Calculated properties

1. infinite-layer SrFeO₂(101) surface: r²SCAN surface formation energy 0.95 J/m²